* AsBeNa (#129): r2SCAN unit cell volume 103.1 Å³, number of formula units Z 2
* Mn3Ta5 (#123): PBEsol cell volume V 119.3 Å³, number of formula units Z 1
* NaTlZn2F6 (Pmm2): PBE unit cell volume (Z = 1) 142.1 Å³, volume per atom 14.21 Å³
* BaSrTi2O6 (BST50) (#25): PBEsol unit-cell volume (10 atoms) 122.3 Å³, volume per atom 12.23 Å³
* FPrSe (#129): PBEsol unit cell volume (Z = 2) 113.1 Å³
* orthorhombic tungsten phosphide: GAM unit cell volume 106.2 Å³, number of atoms in the cell 8
* GdPt9 (#166): PBE conventional cell volume (hexagonal axes, Z = 6) 1047 Å³
* As2Bi3Sb (#36): r2SCAN unit cell volume 761.8 Å³, number of formula units Z 4